compound, symmetry, system, method, V(host + one C atom) − V(host) [Å^3], C-induced change in net cell magnetic moment (one atom added) [μB]
Pt3Si2, Cmcm, interstitial C, r2SCAN, 11.7, 0.00